Ca4NiO5 in R-3m by r2SCAN meta-GGA => mass per unit volume 3.94 g/cm3, signed distance to the hull of all other phases (positive above) 40 meV per atom, cohesive energy (E_coh) 5.49 eV per atom
T2-Al2MgC2, at 8 GPa by DFT (PBEsol) => hole effective mass (harmonic mean over directions) 0.612 m_e
tetragonal lutetium oxychloride in P4/nmm by HSE06 hybrid DFT => calculated VBM–CBM gap 6.28 eV
monoclinic Pd3SrCsSb3 in C2/m by r2SCAN+rVV10 => mass per unit volume 7.14 g/cm3, cohesive energy (E_coh) 3.76 eV per atom, density of states at the Fermi level 0.517 per eV per atom